{"compound": "orthorhombic YTiP", "space_group": "Pnma", "method": "r2SCAN", "Y 4d PDOS at E_F (states/eV/Y atom)": 0.14, "Ti 3d PDOS at E_F (states/eV/Ti atom)": 0.21, "P 3p PDOS at E_F (states/eV/P atom)": 0.016}
{"compound": "Cu3Au7", "space_group": "C2/m", "method": "r2SCAN", "Cu 3d PDOS at E_F (states/eV/Cu atom)": 0.093, "Au 5d PDOS at E_F (states/eV/Au atom)": 0.090}
{"compound": "orthorhombic CaNi6Ga6", "space_group": "Immm", "method": "r2SCAN", "Ca 3d PDOS at E_F (states/eV/Ca atom)": 0.28, "Ni 3d PDOS at E_F (states/eV/Ni atom)": 0.62, "Ga 4s PDOS at E_F (states/eV/Ga atom)": 0.042, "Ga 4p PDOS at E_F (states/eV/Ga atom)": 0.35}
{"compound": "tetragonal Ti2MnPt", "space_group": "P4/mmm", "method": "r2SCAN", "Ti 3d PDOS at E_F (states/eV/Ti atom)": 0.73, "Mn 3d PDOS at E_F (states/eV/Mn atom)": 0.22, "Pt 5d PDOS at E_F (states/eV/Pt atom)": 0.35}
{"compound": "tetragonal Y5Ge3", "space_group": "I4/mcm", "method": "r2SCAN", "Y 4d PDOS at E_F (states/eV/Y atom)": 0.89, "Ge 4s PDOS at E_F (states/eV/Ge atom)": 0.009, "Ge 4p PDOS at E_F (states/eV/Ge atom)": 0.13}
{"compound": "tetragonal Pt4AgZn5", "space_group": "P4/mmm", "method": "r2SCAN", "Pt 5d PDOS at E_F (states/eV/Pt atom)": 0.17, "Ag 4d PDOS at E_F (states/eV/Ag atom)": 0.040, "Zn 3d PDOS at E_F (states/eV/Zn atom)": 0.007}
{"compound": "Ca3Pt3CuAs4", "space_group": "Pmmm", "method": "r2SCAN", "Ca 3d PDOS at E_F (states/eV/Ca atom)": 0.16, "Pt 5d PDOS at E_F (states/eV/Pt atom)": 0.19, "Cu 3d PDOS at E_F (states/eV/Cu atom)": 0.099, "As 4s PDOS at E_F (states/eV/As atom)": 0.018, "As 4p PDOS at E_F (states/eV/As atom)": 0.26}
{"compound": "monoclinic Sr3AgBi3", "space_group": "C2/m", "method": "r2SCAN+rVV10", "Sr 4d PDOS at E_F (states/eV/Sr atom)": 0.071, "Ag 4d PDOS at E_F (states/eV/Ag atom)": 0.022, "Bi 6s PDOS at E_F (states/eV/Bi atom)": 0.007, "Bi 6p PDOS at E_F (states/eV/Bi atom)": 0.15}